DFT results

Ca2Sr2Sb2Se (I4/mmm), under 1 GPa pressure by PBEsol0 → calculated VBM–CBM gap 1.9 eV
Ge7SiC8 (R3m), under 0.5 GPa pressure by r2SCAN+rVV10 → DOS near EF (about ±0.4 eV) 0.142 states/eV per atom
In2Se2S (C2/m), V_S defect, defect formation energy minimized over growth conditions by r2SCAN+rVV10 with HSE06 band edges (remark: further charges may be stable; The perfect crystal gains by a distortion that a defect or a carrier set off in another calculation, so it is probably unstable at 0 K, and these numbers are for the undistorted form) → E_form at the VBM (q = +2) -0.89 eV, E_form at the VBM (q = 0) 1.03 eV
CrLuBa2O6 (Fm-3m) by HSE → magnitude of the largest Cr magnetic moment within atomic spheres 0.95 Bohr magnetons
boron disulfide (P21/c), F_S defect, reduced coordinates (0.39, 0.74, 0.78), position 4e by r2SCAN+rVV10 with HSE06 band edges → zero-phonon line energy E_ZPL for capture of a hole by the defect with charge -1 1.79 eV, relaxation energy for hole capture in charge state -1 0.37 eV, average phonon energy ⟨ħω⟩ for hole trapping at a defect of charge -1 53 meV, classical activation barrier to radiationless hole capture at a centre of charge -1 1.37 eV, emission maximum assuming radiative hole capture by a center of charge -1 1.42 eV, emission linewidth at 300 K for hole capture by the -1 charge state 0.37 eV
Bi3Sb3Se2Te7 (P3m1), S_Te defect (site 7 of 7), 1 out of 21 by r2SCAN+D3(BJ) → calculated widest band gap in the vicinity of the Fermi level 0.457 eV, calculated energy separation between the highest filled and lowest empty states 0.457 eV
Ga5Pd2Mg4 (P2/m) by r²SCAN → reflectance at a wavelength of 450 nm 75 %, reflectance at a wavelength of 550 nm 75 %, reflectance at a wavelength of 633 nm 78 %, reflectance at a wavelength of 650 nm 79 %
Ag3O8C2 (P21/c) by r²SCAN → band gap pressure coefficient 50.8 meV/GPa, calculated derivative of the band gap with respect to ln V -2.00 eV, calculated volume deformation potential of the minimum direct band gap -0.78 eV, logarithmic derivative of the magnetic moment with respect to volume -0.14, bulk modulus under hydrostatic loading 39.3 GPa
ZnCuP2O7 (P-1) by r2SCAN+U → energy above the convex hull 0.0 meV/atom, theoretical density 4.23 g/cc
BePt6IrTiSi (I4mm) by r²SCAN → formation energy -0.8 eV per atom
Al6Ag6Mg (P6/mmm) by r²SCAN → interband contribution to ε2 at 0.5 eV 72, interband contribution to ε2 at 0.75 eV 99, interband contribution to ε2 at 1 eV 67, interband contribution to ε2 at 1.25 eV 44, interband contribution to ε2 at 1.5 eV 39, interband contribution to ε2 at 2 eV 24
Sc6MoO12 (R-3), electrons by HSE06 + spin-orbit coupling (remark: The electrons are so heavy that they may hop rather than move in bands, which the calculation assumes) → Seebeck coefficient at 600 K and a carrier concentration of 1e+18 cm⁻³ -792 μV/K, Seebeck coefficient at 600 K and a carrier concentration of 1e+19 cm⁻³ -593 μV/K, Seebeck coefficient at 600 K and a carrier concentration of 1e+20 cm⁻³ -395 μV/K, Seebeck coefficient at 600 K and a carrier concentration of 1e+21 cm⁻³ -195 μV/K
KNdTe2 (10-14) covered by Rh (111), coincidence cell 3 by r2SCAN+rVV10 (remark: this method failed a lab check: work of separation) → work of separation 1.76 J/m²
Ga4CaO7 (C2/c), V_Ga^0 defect, 8f site at (0.12, 0.44, 0.74), Ga-rich conditions by r²SCAN → E_f (unrelaxed) 10.73 eV, change in total magnetic moment 1 Bohr magnetons
MoVTa3Se10 (R3m) by r2SCAN+rVV10 → V magnetic moment 1.11 Bohr magnetons
CoAg2GeSe4 (Pmn21) by GGA-PBEsol (remark: not the ground state) → net magnetic moment μ 0.3 μB/atom
L10 PtV by HSE (remark: doubtful: the average over energy may be far from the value at the Fermi level itself, and can even change the other way) → DOS near EF (about ±0.2 eV) 0.338 states/eV per atom
melt-quenched amorphous 70.9In2O3–29.1ZnO (mol%) by r2SCAN+rVV10 (remark: a learned potential made the glass) → density (d) 6.691 g/cc, Young modulus 108.835 GPa, ⟨CN_cation⟩ 5.366, average distance between bonded atoms 2.135 Å, formation energy -1.736 eV per atom
NdCuAg (C2/m), (11-2) surface by r²SCAN → WF 3.5 eV
weberite calcium pyroantimonate, V_Ca defect, on the 4c site with fractional coordinates (0.25, 0.25, 0.25) by r2SCAN with HSE06 band edges → zero-phonon line (ZPL) for electron capture at q = -1 2.07 eV, structural relaxation energy after a defect of charge -1 captures an electron 1.31 eV, average phonon energy ⟨ħω⟩ for electron trapping at a defect of charge -1 53 meV, lower bound on the Huang–Rhys factor S for electron capture in charge state -1 24.5, classical barrier height Eb for radiationless electron capture at defect charge -1 0.11 eV, PL peak position for radiative electron capture by the -1 charge state 0.76 eV
NdCuO3 (C2/m) by HSE (remark: 4f levels left out) → calculated smallest direct gap 2.70 eV
Ga2PtRh2 (P-3m1) by r²SCAN → Drude plasma energy ħΩ_p 6.20 eV, √⟨v_F²⟩ 7.31 ×10⁵ m/s, product of electrical resistivity ρ and carrier mean free path λ 9.66 ×10⁻¹⁶ Ω m², lowest plasma frequency ωp 5.71 eV, max. plasma freq. 6.43 eV, ρλ product along the best axis 8.99 ×10⁻¹⁶ Ω m²
MnZnBaF6 (P312) by r2SCAN+U → electron effective mass for density of states calculations 0.34 m_e, 300 K effective density of conduction-band states NC 4.9e+18 cm⁻³, energy of the next same-spin conduction band above the lowest conduction band 2.64 eV, spin splitting between the conduction band edges 0.28 eV, effective mass (holes) 34 m_e, hole density-of-states effective mass 16 m_e
LaGeBO5 (P31) by r²SCAN (remark: signs depend on the cell's orientation) → linear electro-optic coefficient r33 0.51 pm/V, linear electro-optic coefficient r11 -0.48 pm/V, linear electro-optic coefficient r22 -0.41 pm/V, linear electro-optic coefficient r51 -0.34 pm/V, linear electro-optic coefficient r41 -0.19 pm/V, linear electro-optic coefficient r13 -0.10 pm/V
SnAg3Sr (Cm) by r²SCAN → 4d orbital population per Ag atom (occupied states) 9.9, band center ε_4d − EF of occupied Ag states -4.96 eV, 5s orbital population per Sn atom (occupied states) 1.6, band center ε_5s − EF of occupied Sn states -7.51 eV, 5p orbital population per Sn atom (occupied states) 3.6, band center ε_5p − EF of occupied Sn states -2.38 eV
Cs2KAmBr6 (Fm-3m) by r2SCAN+rVV10 → electron band mass 8.10 m_e
Pt2MgGe (Cmcm) by r²SCAN → mean Bader atomic volume of magnesium 5.5 Å³, mean Bader atomic volume of platinum 22.6 Å³, mean Bader atomic volume of germanium 13.8 Å³
Mn5SiB2 (I4/mcm), neutral Si vacancy, Si-rich by r²SCAN → E_f (unrelaxed) 3.11 eV
Pd5Fe3 (P4/mmm) by PET-OMat-S (machine-learned potential) → formation energy -0.1 eV per atom
AlRu4Si3 (R-3m) by r²SCAN → net magnetic moment μ 0.0 μB/atom
CuAgO (Pn-3m), random alloy by HSE (remark: The cell didn't keep the structure that is given, since it was strained by 7%, so its values are those of a distorted form) → calculated VBM–CBM gap 1.4 eV
Sc3Au2Al (P4/mmm) by r²SCAN → reflectance at a wavelength of 450 nm 43 %, reflectance at a wavelength of 550 nm 49 %, reflectance at a wavelength of 633 nm 55 %, reflectance at a wavelength of 650 nm 55 %